Calculated properties

Calculations on WMoS4 (P-6m2) (at 300 K) with r2SCAN+rVV10 yield a median speed of heat-carrying phonons along the highest-κ direction of 2.7 km s⁻¹ and a median lifetime of phonons carrying heat along the best-conducting direction of 59 ps.
With r²SCAN, we obtain for Al2CuAgS4 (I-42m, No. 121) (evaluated at temperature T = 600 K) a median speed of heat-carrying phonons along the highest-κ direction of 2.3 km s⁻¹ and a median lifetime of phonons carrying heat along the best-conducting direction of 1.6 ps.